Formula	Symmetry	Functional	r2SCAN-calculated gap in the absence of spin-orbit effects [eV]
Li3RbTe2	No. 12	r²SCAN	2.94